First-principles data

Formula, Symmetry, Case, Method, Remark, Result
Pb0.933Hg0.067Te, "Fm-3m, #225", random alloy, r²SCAN+rVV10, -, mixing energy 9.9 meV/atom; interaction parameter 0.319 eV per shared site; density 8.21 g/cm³; volume above Vegard's law 0.3 %
GdV0.125Ga0.875O3, "Pnma, #62", random alloy, r²SCAN+U, -, mixing energy 1.2 meV/atom; interaction parameter 0.053 eV per shared site; net spin moment 1.35 μB/atom; density 8.04 g/cm³; volume above Vegard's law 0.0 %
Fe0.25Mo0.75, "Im-3m, #229", random alloy, r²SCAN, -, mixing energy 116.7 meV/atom; interaction parameter 0.623 eV per shared site; net spin moment 0.66 μB/atom; density 9.63 g/cm³; volume above Vegard's law 1.4 %
Ge(Se0.25S0.75)2, "Fdd2, #43", random alloy, r²SCAN+rVV10, -, mixing energy 2.8 meV/atom; interaction parameter 0.022 eV per shared site; density 3.37 g/cm³; volume above Vegard's law 0.0 %
(Gd0.25Y0.75)2BiO2, "I4/mmm, #139", random alloy, r²SCAN, -, mixing energy -0.3 meV/atom; interaction parameter -0.004 eV per shared site; density 7.38 g/cm³; volume above Vegard's law 0.2 %
B0.933Mn0.067N, "P63/mmc, #194", random alloy, r²SCAN+rVV10, "The cell didn't keep the structure that is given, since its atoms moved up to 1.2 Å from their sites and it was strained by 9%, so its values are those of a distorted form", mixing energy 102.2 meV/atom; interaction parameter 3.284 eV per shared site; net spin moment 0.00 μB/atom; density 2.47 g/cm³; volume above Vegard's law 4.3 %
Ta5Si1.5Ge1.5, "I4/mcm, #140", random alloy, r²SCAN, -, mixing energy 2.4 meV/atom; interaction parameter 0.025 eV per shared site; density 13.58 g/cm³; volume above Vegard's law 0.0 %
LuNb0.9Ta0.1O4, "C2/c, #15", random alloy, r²SCAN, -, mixing energy 0.1 meV/atom; interaction parameter 0.009 eV per shared site; density 7.95 g/cm³; volume above Vegard's law 0.0 %
CuAl(S0.25Se0.75)2, "I-42d, #122", random alloy, r²SCAN, -, mixing energy 6.0 meV/atom; interaction parameter 0.064 eV per shared site; density 4.50 g/cm³; volume above Vegard's law -0.1 %
Nb1.5V1.5B4, "Immm, #71", random alloy, r²SCAN, -, mixing energy 51.2 meV/atom; interaction parameter 0.478 eV per shared site; density 6.45 g/cm³; volume above Vegard's law 1.2 %
Mo0.233V0.767B, "Cmcm, #63", random alloy, r²SCAN, -, mixing energy -6.0 meV/atom; interaction parameter -0.067 eV per shared site; density 6.45 g/cm³; volume above Vegard's law 0.4 %
(Cr0.75Nb0.25)2GaC, "P63/mmc, #194", random alloy, r²SCAN, -, mixing energy 38.7 meV/atom; interaction parameter 0.413 eV per shared site; density 6.82 g/cm³; volume above Vegard's law 0.6 %